Simulation summary

compound	symmetry	theory	result
Pb$_{5}$Bi	R32	DFT-PBEsol	conventional cell volume (hexagonal axes, 18 atoms) 536.6 Å³
LuGaAlN$_{3}$	Imm2	DFT-PBE	unit cell volume 128.5 Å³; number of formula units Z 2
TaWMn4Al4Si8	Cmmm	DFT-r2SCAN	unit cell volume 456.1 Å³; number of formula units Z 2; volume per atom 12.67 Å³
Ga2Al2NSb3	R3m	DFT-r2SCAN	volume of the unit cell (hexagonal axes) 591.4 Å³; number of atoms in the cell 24